First-principles data

| Compound | Symmetry | Method | Minimum Sc–C interatomic distance [Å] | Minimum Y–C interatomic distance [Å] | Minimum Y–Zn interatomic distance [Å] |
|---|---|---|---|---|---|
| ZnScY2C | P4/mmm | r2SCAN | 2.21 | 2.47 | 3.31 |